Calculated properties

With HISS, we obtain for NbMo5 (Cmmm) (remark: doubtful: the k-mesh, or the interpolation on it, may be too coarse) a density of states within about 0.2 eV of the Fermi level of 0.401 states/eV per atom.

Calculations on Sr2Mg4SnGe3 (P-4m2) with DFT (r2SCAN) yield a states at the Fermi level per eV per atom of its element (Sr 4d) of 0.10, a states at the Fermi level per eV per atom of its element (Sn 5s) of 0.028, a states at the Fermi level per eV per atom of its element (Sn 5p) of 0.34, a states at the Fermi level per eV per atom of its element (Ge 4s) of 0.017 and a states at the Fermi level per eV per atom of its element (Ge 4p) of 0.35.

Calculations on electron transport in lithium metaplumbate (C2/c) with HSE06 + spin-orbit coupling yield a highest power factor over relaxation time (300 K) of 2.6 ×10¹⁰ W/(m K² s), a highest power factor over relaxation time (600 K) of 7.1 ×10¹⁰ W/(m K² s) and a highest power factor over relaxation time (900 K) of 13 ×10¹⁰ W/(m K² s).

Experimentally, MgSiO3 (enstatite, Pbca) has a band gap of 8.8 eV (300 K, normal-incidence specular reflectance). With hybrid DFT (HSE06), we obtain for clinoenstatite (magnesium metasilicate) (P2_1/c) a computed band gap of 6.72 eV.

Calculations on Ba3P3Ti (Cmce) with r²SCAN+rVV10 yield a mean Bader charge (Ba) of 1.29 e, a mean Bader charge (Ti) of 1.42 e and a mean Bader charge (P) of -1.76 e.

With r²SCAN+U, we obtain for Ba2Cu2O13P2Te2 (C2/c) an electrons per atom (filled shells, Ba 5p) of 6.0, a band centre from the valence band top (filled shells, Ba 5p) of -10.42 eV, an electrons per atom (filled shells, Cu 3d) of 9.2, a band centre from the valence band top (filled shells, Cu 3d) of -3.29 eV, an electrons per atom (filled shells, P 3p) of 1.1 and a band centre from the valence band top (filled shells, P 3p) of -5.03 eV.

In the lab, unstrained SnSe (orthorhombic, distorted NaCl, Pnma) shows a hole mass of 0.15 m_e. Calculations on β-tin selenide (Cmcm) (under biaxial strain of -3% in the (001) plane) with r²SCAN+rVV10 (remark: doubtful: the gap is so narrow that the bands may be inverted) yield a hole mass (harmonic mean over directions) of 0.091 m_e.

Calculations on a N dopant on a Se site in Ag2Ga2SSe3 (C2) with the study of a defect (r²SCAN, along one configuration coordinate) yield a width of the defect's emission band at half its height, at 300 K of 0.20 eV.